Calculated properties

Q: What does r2SCAN meta-GGA give for CsOTe2Ti2 (P4/mmm, No. 123)?
A: The V/N is 26 Å3/atom.

Q: What does DFT (PBE) give for the fluorite-type cobalt disilicide (111) surface (Fm-3m, No. 225) (18.3 Å slab)?
A: The electronic DOS in a window of about ±0.2 eV centered on the Fermi energy is 0.468 states/eV per atom.

Task: estimate the r2SCAN meta-GGA result for delafossite silver nickelate (R-3m, No. 166).
Answer: volumetric mass density 7.29 g/cm³ and cohesive energy per atom 4.11 eV per atom

Q: What does MACE-MPA-0 (machine-learned potential) give for Ag3Au3Sn2 (Amm2, No. 38)?
A: The lowest zone-centre optic mode frequency (negative when imaginary) is 31.40 cm-1.